crystal & symmetry & theory & theoretical excess of the least direct gap over the band gap by DD-RSH-CAM [eV] \\
\hline
BaB2Se6 & Cmce & DD-RSH-CAM with spin-orbit coupling & 0.00 \\
LaZn3N3 & P63/mmc & DD-RSH-CAM with spin-orbit coupling & 0.00 \\